Computed values

amorphous HfSiO4, Nb on Si's site, mean over sites
functional: HSE06 hybrid DFT
remark: this method failed its lab check; a learned potential made the glass
ε(+/0) − E_v: 3.88 eV
E_c − ε(+/0): 2.06 eV
ε(0/-) − E_v: 4.75 eV
E_c − ε(0/-): 1.19 eV

CoB (Pnma)
functional: r2SCAN meta-GGA
pressure coefficient dω/dp of the highest optical phonon: 3.1 cm-1/GPa
Grüneisen parameter γ_i of the highest-wavenumber mode: 1.35
lowest mode gamma of vibrations at 50 cm-1 or higher: 1.06
B_0: 324 GPa